Calculated properties

linear response in r²SCAN run on Ca2CuH6 (I4/mmm) finished: total EPC strength = 0.66
linear response in PBEsol run on SrZn2 (Imma) finished: total EPC strength = 0.47
linear response in PBEsol run on BiPtBr (P4/nmm) finished: total EPC strength = 0.62
linear response in PBEsol run on Zr4CuSi (I422) finished: total EPC strength = 0.56
linear response in PBEsol run on LuNiPb (F-43m) finished: total EPC strength = 0.57
linear response in PBEsol run on PdBiPo (P213) finished: total EPC strength = 0.42
linear response in PBEsol run on NiSi (Pmmn) finished: total EPC strength = 0.21
linear response in PBEsol run on ThBiPo (P4/nmm) finished: total EPC strength = 0.28
linear response in PBEsol run on LiRh6BeP3 (P-6m2) finished: total EPC strength = 0.35
linear response in PBEsol run on Tc (P-3m1) finished: total EPC strength = 1.15 [experiment: Tc (P63/mmc): electron–phonon coupling constant 0.65]
linear response in PBEsol run on ScPtCu4 (F-43m) finished: total EPC strength = 0.36
linear response in r²SCAN run on LiPtTe (F-43m) finished: total EPC strength = 0.65